Na2LaBiSe4 [P2/m]; r2SCAN+rVV10 shifted to the HSE06 gap; long-wavelength refractive index: 2.73; electronic part of the relative permittivity (εel): 7.47; optical constant n at 589 nm: 3.07; Δn (long-wavelength limit): 0.205; birefringence (λ = 589 nm): 0.321; lowest photon energy with direct absorption coefficient α_dir ≥ 1 μm⁻¹: 2.63 eV
HgCdS2 [Pmn21]; r2SCAN+rVV10 shifted to the HSE06 gap; long-wavelength refractive index: 2.55; electronic part of the relative permittivity (εel): 6.51; optical constant n at 589 nm: 2.65; Δn (long-wavelength limit): 0.023; birefringence (λ = 589 nm): 0.047; lowest photon energy with direct absorption coefficient α_dir ≥ 1 μm⁻¹: 1.29 eV
CsSrBiBr6 [P312]; r2SCAN+rVV10 shifted to the HSE06 gap; long-wavelength refractive index: 1.85; electronic part of the relative permittivity (εel): 3.41; optical constant n at 589 nm: 1.91; Δn (long-wavelength limit): 0.002; birefringence (λ = 589 nm): 0.003; νd: 18
sodium thallium rhenium chloride (Na2TlReCl8) [P2/m, monoclinic]; r2SCAN+rVV10 shifted to the HSE06 gap; long-wavelength refractive index: 2.81; electronic part of the relative permittivity (εel): 7.89; optical constant n at 589 nm: 1.25; Δn (long-wavelength limit): 1.763; birefringence (λ = 589 nm): 1.673; lowest photon energy with direct absorption coefficient α_dir ≥ 1 μm⁻¹: 0.86 eV